First-principles data

Within r2SCAN with spin–orbit coupling, silver scandium hafnium sulfide (AgScHfS4) (Imma) (remark: The undoped crystal's own electrons and holes change the coefficient by 10 μV/K or more up to 10¹⁸ per cm³ at 900 K, and the second set's often at heavier doping and lower temperature too. Those values hang on the gap, and on giving electrons and holes the same relaxation time. r2SCAN usually makes a gap too narrow. HSE06 gives these bands a gap of 1.55 eV) is found to have a ni(600 K) of 3.7e+15 cm⁻³ and a ni(900 K) of 2.1e+17 cm⁻³.
Within r²SCAN, ordered InP0.8Sb0.2 (Cm) (+2% strain applied along the [100] axis) is found to have a lowest Γ-point phonon frequency excluding acoustic modes (imaginary reported as negative) of 44.67 cm-1.
Within r2SCAN with HSE06 band edges, Sn on Bi's site in NdBi2O4Br (P4/mmm) (in the growth that favours it most) is found to have an E_f(q = 0, EF = E_VBM) of 1.53 eV and an E_f(q = -1, EF = E_VBM) of 3.13 eV.
Nb2Ni3Pt4 (C2/m) was studied in r²SCAN, where its unscreened free-carrier plasma energy ħω_p equals 3.36 eV, its minimum Drude plasma frequency over polarization directions equals 2.66 eV, its lowest bulk plasmon energy equals 23.86 eV, its solar absorptance of an opaque sample equals 39 %, its fraction of daylight transmitted by a 10-nm-thick film equals 13 % and its spectral width of the indefinite-permittivity range equals 0.00 eV.
Within r2SCAN+rVV10, TaPt6Sn intermetallic (P4/mmm) is found to have a DOS within ~0.2 eV of EF of 0.480 states/eV per atom.
Ti4RhIr intermetallic (P4/mmm) was studied in r²SCAN, where its mean net atomic charge of Ti from Bader analysis equals 0.93 e, its mean net atomic charge of Rh from Bader analysis equals -1.61 e and its mean net atomic charge of Ir from Bader analysis equals -1.81 e.
titanium silicide (Ti3Si2) (P4/mbm) was studied in r²SCAN, where its reflectivity for light of wavelength 450 nm equals 47 %, its reflectivity for light of wavelength 550 nm equals 47 %, its reflectivity for light of wavelength 633 nm equals 50 % and its reflectivity for light of wavelength 650 nm equals 50 %.
Within r²SCAN, Sr2MgPt3Sb4 (P-4m2) is found to have an E_form of -0.85 eV/atom.